Calculated properties

[hybrid DFT (HSE06)] tetragonal TlGd(PO4)2 (I-4m2): calculated band gap = 3.43 eV